Calculations on vanadium (V, which isn't a vacancy) on Si's site next to a vacancy of C in 4H-SiC (space group P63mc) with HSE06 yield a net spin moment (charge +2) of 1 μB, a net spin moment (charge +1) of 2 μB, a net spin moment (charge -1) of 0 μB and a net spin moment (charge -2) of 1 μB.
Calculations on the Lu_Hf–N_O pair in m-hafnium dioxide with HSE06 (remark: the host may rearrange around Lu_Hf–N_O(+1)) yield a net spin moment (charge +1) of 1 μB.
With HSE06, we obtain for the C_O–Cl_O pair in monoclinic zirconium oxide (remark: a level of C_O–Cl_O may be missing) a net spin moment (charge +4) of 1 μB, a net spin moment (charge +3) of 0 μB, a net spin moment (charge -1) of 0 μB and a net spin moment (charge -2) of 1 μB.
Calculations on Mg on Al's site next to a vacancy of Al in wurtzite AlN (space group P63mc) with HSE06 (remark: Mg_Al–v_Al can rearrange into a lower defect; another spin is within 0.1 eV) yield a net spin moment (charge 0) of 2 μB and a net spin moment (charge -1) of 3 μB.
With HSE06, we obtain for C on Si's site next to P on Si's site in diamond cubic Si (space group Fd-3m) a net spin moment (charge +1) of 0 μB, a net spin moment (charge 0) of 1 μB and a net spin moment (charge -1) of 0 μB.
Calculations on the C_Si–Hf_Si pair in β-silicon nitride (space group P63/m) with HSE06 yield a net spin moment (charge +1) of 1 μB, a net spin moment (charge 0) of 0 μB, a net spin moment (charge -1) of 1 μB, a net spin moment (charge -2) of 0 μB and a net spin moment (charge -3) of 1 μB.
With HSE06, we obtain for S on As's site in zinc-blende GaAs (space group F-43m) a net spin moment (charge +1) of 0 μB.
With HSE06, we obtain for the Zn_Al–Cu_i pair in corundum (aluminium oxide) (remark: Zn_Al–Cu_i(+2) can rearrange into a lower defect; Zn_Al–Cu_i can rearrange into a lower defect) a net spin moment (charge +2) of 2 μB.
Calculations on the Be_Ga–Ti_Ga pair in monoclinic gallia with HSE06 (remark: the host may rearrange around Be_Ga–Ti_Ga(+2)) yield a net spin moment (charge +2) of 2 μB.
With HSE06, we obtain for F_O in bixbyite scandium(III) oxide a net spin moment (charge +1) of 0 μB, a net spin moment (charge 0) of 1 μB and a net spin moment (charge -1) of 0 μB.
With HSE06, we obtain for Se on S's site next to a vacancy of S in 2H-MoS2 (space group P63/mmc) a net spin moment (charge 0) of 0 μB.